DFT results

formula	space group	method	remark	result
cubic Sr3GeO5	P-43m	r²SCAN	signs depend on the cell's orientation	electronic part of the linear electro-optic coefficient r41 -1.38 pm/V
orthorhombic Na2PtSe2	Cmc21	r²SCAN	signs depend on the cell's orientation	electronic part of the linear electro-optic coefficient r51 -3.02 pm/V; electronic part of the linear electro-optic coefficient r33 -1.80 pm/V; electronic part of the linear electro-optic coefficient r13 -1.79 pm/V; electronic part of the linear electro-optic coefficient r23 0.20 pm/V; electronic part of the linear electro-optic coefficient r42 0.17 pm/V
orthorhombic RbGeB3O7	Pna21	r²SCAN	signs depend on the cell's orientation	electronic part of the linear electro-optic coefficient r33 0.74 pm/V; electronic part of the linear electro-optic coefficient r23 -0.46 pm/V; electronic part of the linear electro-optic coefficient r51 -0.24 pm/V; electronic part of the linear electro-optic coefficient r42 -0.44 pm/V; electronic part of the linear electro-optic coefficient r13 -0.25 pm/V
rhombohedral MgCd4Se5	R3m	r2SCAN and r2SCAN+rVV10	signs depend on the cell's orientation	electronic part of the linear electro-optic coefficient r33 2.96 pm/V; electronic part of the linear electro-optic coefficient r22 -2.35 pm/V; electronic part of the linear electro-optic coefficient r13 -1.48 pm/V; electronic part of the linear electro-optic coefficient r51 -1.50 pm/V
cubic Ga3AlP4	P-43m	r²SCAN	signs depend on the cell's orientation	electronic part of the linear electro-optic coefficient r41 -1.78 pm/V
triclinic AgIn3Se5	P1	r2SCAN and r2SCAN+rVV10	signs depend on the cell's orientation	electronic part of the linear electro-optic coefficient r62 -3.24 pm/V; electronic part of the linear electro-optic coefficient r21 -3.15 pm/V; electronic part of the linear electro-optic coefficient r53 2.37 pm/V; electronic part of the linear electro-optic coefficient r41 2.85 pm/V; electronic part of the linear electro-optic coefficient r63 2.81 pm/V; electronic part of the linear electro-optic coefficient r31 2.46 pm/V
rhombohedral Ba4Nb2TeO12	R3m	r²SCAN	signs depend on the cell's orientation	electronic part of the linear electro-optic coefficient r51 -0.35 pm/V; electronic part of the linear electro-optic coefficient r33 -0.88 pm/V; electronic part of the linear electro-optic coefficient r13 -0.32 pm/V; electronic part of the linear electro-optic coefficient r22 0.35 pm/V
Ag2ZnGeS4	Pmn21	r²SCAN	signs depend on the cell's orientation	electronic part of the linear electro-optic coefficient r33 -2.66 pm/V; electronic part of the linear electro-optic coefficient r23 1.11 pm/V; electronic part of the linear electro-optic coefficient r42 1.08 pm/V; electronic part of the linear electro-optic coefficient r51 0.07 pm/V; electronic part of the linear electro-optic coefficient r13 0.08 pm/V
γ-AlO(OH)	Cmc21	r2SCAN and r2SCAN+rVV10	signs depend on the cell's orientation	electronic part of the linear electro-optic coefficient r42 -0.46 pm/V; electronic part of the linear electro-optic coefficient r23 -0.47 pm/V; electronic part of the linear electro-optic coefficient r33 -0.28 pm/V; electronic part of the linear electro-optic coefficient r13 0.06 pm/V; electronic part of the linear electro-optic coefficient r51 0.05 pm/V
CaHPO4·2H2O	Cc	r2SCAN and r2SCAN+rVV10	signs depend on the cell's orientation	electronic part of the linear electro-optic coefficient r33 -0.43 pm/V; electronic part of the linear electro-optic coefficient r51 0.28 pm/V; electronic part of the linear electro-optic coefficient r42 -0.18 pm/V; electronic part of the linear electro-optic coefficient r31 0.04 pm/V; electronic part of the linear electro-optic coefficient r13 0.28 pm/V; electronic part of the linear electro-optic coefficient r11 -0.01 pm/V
triclinic Sr4Sn4O11	P1	r²SCAN	signs depend on the cell's orientation	electronic part of the linear electro-optic coefficient r12 5.26 pm/V; electronic part of the linear electro-optic coefficient r21 -8.45 pm/V; electronic part of the linear electro-optic coefficient r22 -4.37 pm/V; electronic part of the linear electro-optic coefficient r11 1.40 pm/V; electronic part of the linear electro-optic coefficient r62 -8.53 pm/V; electronic part of the linear electro-optic coefficient r61 5.28 pm/V
rhombohedral SrLaAsS	R3m	r2SCAN and r2SCAN+rVV10	signs depend on the cell's orientation	electronic part of the linear electro-optic coefficient r33 -1.69 pm/V; electronic part of the linear electro-optic coefficient r13 0.45 pm/V; electronic part of the linear electro-optic coefficient r22 -1.30 pm/V; electronic part of the linear electro-optic coefficient r51 0.53 pm/V
cubic BiRhS	P213	r²SCAN	signs depend on the cell's orientation	electronic part of the linear electro-optic coefficient r41 1.27 pm/V
tetragonal MgCdSe2	I-42d	r2SCAN and r2SCAN+rVV10	signs depend on the cell's orientation	electronic part of the linear electro-optic coefficient r63 -1.92 pm/V; electronic part of the linear electro-optic coefficient r41 -1.92 pm/V
tetragonal Na4SnS4	P-421c	r²SCAN	signs depend on the cell's orientation	electronic part of the linear electro-optic coefficient r41 -1.39 pm/V; electronic part of the linear electro-optic coefficient r63 -1.35 pm/V
chalcopyrite MgSnP2	-	r²SCAN	signs depend on the cell's orientation	electronic part of the linear electro-optic coefficient r63 -3.56 pm/V; electronic part of the linear electro-optic coefficient r41 -3.34 pm/V